{"compound": "Ho2PbS4", "space_group": "Pnma, no. 62", "method": "DFT (r2SCAN)", "remark": "4f levels left out", "energy above hull [meV/atom]": 0.0, "density [g/cm³]": 6.48, "formation energy with spin-orbit coupling [eV/atom]": -1.876}
{"compound": "CeNi3Rb2S6", "space_group": "Fmmm, no. 69", "method": "DFT (r2SCAN)", "energy above hull [meV/atom]": 4, "cohesive energy [eV/atom]": 4.28, "density [g/cm³]": 3.95}
{"compound": "BaCuF7Ni", "space_group": "C2, no. 5", "method": "r2SCAN+U", "energy above hull [meV/atom]": 0.0, "density [g/cm³]": 5.12}
{"compound": "AsCuNaO4", "space_group": "P2_1/c, no. 14", "method": "DFT (r2SCAN)", "energy above hull [meV/atom]": 0.0, "cohesive energy [eV/atom]": 4.15, "density [g/cm³]": 4.46}
{"compound": "Br4Cl2In2Np", "space_group": "C2/m, no. 12", "method": "r2SCAN+rVV10", "energy above hull [meV/atom]": 118, "cohesive energy [eV/atom]": 3.48, "density [g/cm³]": 4.88, "formation energy with spin-orbit coupling [eV/atom]": -1.369}
{"compound": "ordered RbBr0.625Cl0.375", "space_group": "R-3m, no. 166", "method": "r2SCAN+rVV10", "energy above hull [meV/atom]": 8, "cohesive energy [eV/atom]": 3.21, "density [g/cm³]": 3.23}
{"compound": "RbAcTiS4", "space_group": "P21/m", "method": "r2SCAN+rVV10", "energy above hull [meV/atom]": 0.0, "cohesive energy [eV/atom]": 5.07, "density [g/cm³]": 4.02, "formation energy with spin-orbit coupling [eV/atom]": -1.937}
{"compound": "Lu2O2Po", "space_group": "I4/mmm, no. 139", "method": "DFT (r2SCAN)", "energy above hull [meV/atom]": 0.0, "cohesive energy [eV/atom]": 6.34, "density [g/cm³]": 10.48, "formation energy with spin-orbit coupling [eV/atom]": -2.990}
{"compound": "aluminum thiophosphate", "space_group": "C2/m, no. 12", "method": "r2SCAN+rVV10", "energy above hull [meV/atom]": 7, "cohesive energy [eV/atom]": 3.95, "density [g/cm³]": 2.53}
{"compound": "Cr2LaO8Sr3", "space_group": "Amm2, no. 38", "method": "r2SCAN+U", "energy above hull [meV/atom]": 0.0, "density [g/cm³]": 5.75}
{"compound": "Fr2AgAsBr6", "space_group": "Fm-3m", "method": "r2SCAN+rVV10", "energy above hull [meV/atom]": 0.0, "density [g/cm³]": 5.66, "formation energy with spin-orbit coupling [eV/atom]": -1.138}
{"compound": "F4MnSb", "space_group": "I4_1/amd, no. 141", "method": "r2SCAN+U", "energy above hull [meV/atom]": 373, "density [g/cm³]": 4.40, "formation energy with spin-orbit coupling [eV/atom]": -2.208}
{"compound": "CsNaNpCl6", "space_group": "P-31c", "method": "r2SCAN+U", "energy above hull [meV/atom]": 17, "density [g/cm³]": 3.01}
{"compound": "NbRhSn", "space_group": "F-43m, no. 216", "method": "DFT (r2SCAN)", "energy above hull [meV/atom]": 0.0, "cohesive energy [eV/atom]": 5.62, "density [g/cm³]": 8.91, "formation energy with spin-orbit coupling [eV/atom]": -0.578, "expt.": "density 9.06 g/cm³ (AgAsMg type, powder, X-ray density)"}
{"compound": "F8Na2PbU", "space_group": "Pmmm, no. 47", "method": "r2SCAN+U", "energy above hull [meV/atom]": 35, "density [g/cm³]": 5.93}
{"compound": "Se4SnZn2", "space_group": "P-42m, no. 111", "method": "r2SCAN+rVV10", "energy above hull [meV/atom]": 30, "cohesive energy [eV/atom]": 3.15, "density [g/cm³]": 5.36, "formation energy with spin-orbit coupling [eV/atom]": -0.631}
{"compound": "Ba2FeO5Tl", "space_group": "Cmc2_1, no. 36", "method": "r2SCAN+U", "energy above hull [meV/atom]": 49, "density [g/cm³]": 6.93, "formation energy with spin-orbit coupling [eV/atom]": -2.050}
{"compound": "C10H16N4O8P2", "space_group": "P-1", "method": "r2SCAN+rVV10", "energy above hull [meV/atom]": 142, "cohesive energy [eV/atom]": 4.79, "density [g/cm³]": 1.78}
{"compound": "C9H6F3N", "space_group": "P2_1/c, no. 14", "method": "r2SCAN+rVV10", "energy above hull [meV/atom]": 321, "cohesive energy [eV/atom]": 5.14, "density [g/cm³]": 1.64}
{"compound": "Cl4CsH2Rb", "space_group": "I422, no. 97", "method": "r2SCAN+rVV10", "energy above hull [meV/atom]": 11, "cohesive energy [eV/atom]": 2.95, "density [g/cm³]": 2.75}
{"compound": "AgF5Ru", "space_group": "C2/c, no. 15", "method": "DFT (r2SCAN)", "energy above hull [meV/atom]": 15, "cohesive energy [eV/atom]": 3.70, "density [g/cm³]": 4.70}
{"compound": "Li3S6Sc2Ti", "space_group": "C2/m, no. 12", "method": "DFT (r2SCAN)", "energy above hull [meV/atom]": 18, "cohesive energy [eV/atom]": 4.81, "density [g/cm³]": 2.78}
{"compound": "BiMg2O6Tl", "space_group": "R3, no. 146", "method": "DFT (r2SCAN)", "energy above hull [meV/atom]": 0.0, "cohesive energy [eV/atom]": 4.21, "density [g/cm³]": 7.65, "formation energy with spin-orbit coupling [eV/atom]": -1.670}
{"compound": "triclinic tungsten trioxide", "space_group": "P-1, no. 2", "method": "DFT (r2SCAN)", "energy above hull [meV/atom]": 0.0, "cohesive energy [eV/atom]": 6.44, "density [g/cm³]": 7.19, "formation energy with spin-orbit coupling [eV/atom]": -2.298, "expt.": "cohesive energy 6.3084 eV per atom (triclinic, 0 K), density 7.16 g/cm³ (triclinic), formation enthalpy -843 kJ/mol, or -2.18 eV/atom (triclinic)"}
{"compound": "Ga2MgTe4", "space_group": "I422, no. 97", "method": "r2SCAN+rVV10", "energy above hull [meV/atom]": 172, "cohesive energy [eV/atom]": 2.96, "density [g/cm³]": 5.45, "formation energy with spin-orbit coupling [eV/atom]": -0.394}
{"compound": "I4PtTl2", "space_group": "P4/mmm, no. 123", "method": "r2SCAN+rVV10", "energy above hull [meV/atom]": 48, "cohesive energy [eV/atom]": 2.83, "density [g/cm³]": 6.69, "formation energy with spin-orbit coupling [eV/atom]": -0.380}
{"compound": "zinc sulfate", "space_group": "Cmcm, no. 63", "method": "DFT (r2SCAN)", "energy above hull [meV/atom]": 0.0, "cohesive energy [eV/atom]": 4.20, "density [g/cm³]": 4.03, "expt.": "ZnSO4 (Pnma): cohesive energy 2389 kJ/mol (enthalpy of atomisation at 298.15 K); ZnSO4 (orthorhombic, Pnma): density 3.8 g/cm³ (298 K)"}
{"compound": "K3Pr2Se6Tb", "space_group": "C2/m, no. 12", "method": "r2SCAN+rVV10", "remark": "4f levels left out", "energy above hull [meV/atom]": 3, "density [g/cm³]": 4.73}
{"compound": "BeSe2Zn", "space_group": "Pmn2_1, no. 31", "method": "DFT (r2SCAN)", "energy above hull [meV/atom]": 33, "cohesive energy [eV/atom]": 3.44, "density [g/cm³]": 4.85}
{"compound": "Br8InNa2Pu", "space_group": "P2/m, no. 10", "method": "r2SCAN+U", "energy above hull [meV/atom]": 36, "density [g/cm³]": 4.46}
{"compound": "Ca2Gd2MnNiO8", "space_group": "Cm, no. 8", "method": "r2SCAN+U", "energy above hull [meV/atom]": 44, "density [g/cm³]": 6.25}
{"compound": "C12H6O3", "space_group": "C2/c", "method": "r2SCAN+rVV10", "energy above hull [meV/atom]": 368, "cohesive energy [eV/atom]": 5.57, "density [g/cm³]": 1.64}